Calculated properties

Compound & Space group & System & Functional & Remark & Result \\
\hline
trigonal BAl$_3$N$_3$Sb & P3m1, No. 156 & - & r2SCAN+rVV10 & - & crystal density 3.934 g/cm3; average nearest-neighbor distance ⟨d$_{NN}$⟩ 1.868 Å; cell parameter a 3.100 Å; unit-cell parameter c 12.96 Å; average distance from the B site to its first coordination shell 1.438 Å \\
tetragonal W$_2$FeIr$_9$ & P4/mmm, No. 123 & - & r2SCAN & - & log-log slope of magnetic moment versus volume 0.38; bulk modulus under hydrostatic loading 344 GPa \\
ScNbO$_4$(010)/InTaO$_4$(010) interface & - & - & r2SCAN+rVV10 with HSE06 band edges & - & valence-band edge of ScNbO$_4$ above that of InTaO$_4$ 0.0984 eV; conduction-band edge of ScNbO$_4$ above that of InTaO$_4$ -0.125 eV \\
orthorhombic Ti$_3$CAs & Cmcm, No. 63 & - & r2SCAN & - & 11 component of the elastic stiffness tensor in Voigt notation 327 GPa; 12 component of the elastic stiffness tensor in Voigt notation 105 GPa; 13 component of the elastic stiffness tensor in Voigt notation 101 GPa; 22 component of the elastic stiffness tensor in Voigt notation 233 GPa; 23 component of the elastic stiffness tensor in Voigt notation 125 GPa; 33 component of the elastic stiffness tensor in Voigt notation 357 GPa \\
rhombohedral K$_3$LiPa$_3$Se$_8$ & R$\bar{3}$m, No. 166 & - & r2SCAN+rVV10 & - & absolute value of the nuclear quadrupole coupling constant of lithium 0.025 MHz; max. NQR freq. (Li) 0.012 MHz \\
ZnSnSbP & I212121 & - & r2SCAN+rVV10 & may be too low, without LO-TO splitting & high-frequency edge of the phonon DOS 319 cm^-1 \\
triclinic C$_{18}$H$_{14}$N$_4$O$_2$ & P$\bar{1}$, No. 2 & - & r2SCAN+rVV10 & - & occupation n_2p per N atom 3.7; N 2p-band center vs. VBM (occupied states) -4.54 eV \\
monoclinic KYb(CO$_3$)$_2$ & C2/c, No. 15 & - & r2SCAN shifted to the HSE06 gap & - & refractive index at 589 nm at 18° to the c axis 1.55; refractive index at 589 nm in a direction 38° from the a axis 1.67; refractive index along the b axis at 589 nm 1.70 \\
trigonal MgZrAu$_2$Zn$_2$ & P$\bar{3}$m1, No. 164 & - & r2SCAN & - & imaginary dielectric function ε$_2$ (interband only) at 3 eV 10; imaginary dielectric function ε$_2$ (interband only) at 5 eV 8.1 \\
hexagonal Hf$_2$CSb & P6$_3$/mmc, No. 194 & - & PBEsol & - & bulk modulus 155 GPa \\
SrNi2Ir3 & P6/mmm & - & r2SCAN & - & magnetization M 0.0 Bohr magnetons per atom \\
orthorhombic Ti$_2$RuAl$_5$ & Cmmm, No. 65 & - & PET-MAD-S 1.6 (machine-learned potential) & - & E$_f$ -0.5 eV atom⁻¹ \\
tetragonal MnLi$_2$SiTe$_4$ & I$\bar{4}$2m, No. 121 & same cell size and shape as MgLi$_2$SiTe$_4$ & HSE06 & - & electron effective mass 0.83 mₑ \\
orthorhombic AuSbO$_4$ & Cmmm, No. 65 & - & r2SCAN+rVV10 & - & a-axis hole mass m$_h$,a 1.4 mₑ; effective hole mass along the crystallographic c axis 1.5 mₑ; effective hole mass parallel to b 1.9 mₑ \\
Sc4Ni2Sn5 & P2/m & - & r2SCAN & - & ρλ product along the least favorable axis 25.4 ×10⁻¹⁶ Ω m² \\
monoclinic Au$_2$(Se$_2$O$_5$)(SeO$_3$)$_2$ & C2/c, No. 15 & H at an interstitial site, in equilibrium with the competing phases the host would decompose into & r2SCAN with HSE06 band edges & further charges may be stable & defect formation energy at mid-gap 0.27 eV \\
C6H3B3F9K3 & P-1 & - & HSE06 & - & computed direct band gap 5.78 eV; computed electronic band gap E$_g$ with SOC included 5.77 eV \\
orthorhombic Ba$_4$As$_2$O & Cmce, No. 64 & - & r2SCAN+rVV10 shifted to the HSE06 gap & - & static refractive index n(0) 2.72; high-frequency dielectric constant ε$_∞$ 7.40; real part of the complex refractive index at 589 nm 3.28; optical anisotropy Δn in the long-wavelength limit 0.126; birefringence Δn at 589 nm 0.019; photon energy hν at the 1 per micron onset of direct absorption 1.44 eV \\
triclinic Li$_4$WO$_5$ & P$\bar{1}$, No. 2 & - & r2SCAN & without LO-TO splitting & highest-frequency Γ mode without LO–TO splitting 839 cm^-1 \\
TlSbO3 & R-3 & - & PBEsol, with HSE06's band energies & - & acoustic-phonon contribution to the hole resistivity, to the nearest 5% 0.00 %; momentum relaxation time τ$_m$ for holes 11 fs; mobility of holes in the c direction for tetragonal, trigonal or hexagonal symmetry 24 cm2/V·s; hole mobility along the highest-mobility axis (full matrix elements) 24 cm2/V·s; magnitude of the Seebeck coefficient at a hole concentration of 10¹⁸ cm⁻³ in that model 450 uV/K; density of states effective mass m*$_d$ of holes from HSE06 bands 0.90 mₑ \\
tetragonal Fe$_5$GaAl$_2$ & I4/mmm, No. 139 & neutral Fe vacancy (next to 8 Fe), 32-atom supercell, elemental reference states & HSE06 & doubtful: it includes the strain energy of another functional's geometry & defect formation enthalpy ΔH$_f$ -0.5 eV \\
triclinic Ba$_3$TiTa$_2$O$_9$ & P$\bar{1}$, No. 2 & - & HSE06 & - & computed direct band gap 0.66 eV \\
chalcopyrite copper indium selenide & I$\bar{4}$2d, No. 122 & In vacancy, at the chemical potential limit most favorable to the defect & r2SCAN with HSE06 band edges & - & ΔE$_f$(q = +1) with the Fermi energy at the VBM 2.19 eV; ΔE$_f$(q = -1) with the Fermi energy at the VBM 2.10 eV; ΔE$_f$(q = -2) with the Fermi energy at the VBM 2.29 eV; ΔE$_f$(q = -3) with the Fermi energy at the VBM 3.41 eV \\
orthorhombic KYP$_2$Se$_6$ & P2$_1$2$_1$2$_1$, No. 19 & - & r2SCAN+rVV10 & - & occupation n_3p per K atom 6.0; K 3p-band center vs. VBM (occupied states) -13.02 eV; occupation n_4d per Y atom 1.7; occupation n_3p per P atom 3.0; occupation n_4p per Se atom 4.5; Se 4p-band center vs. VBM (occupied states) -1.95 eV \\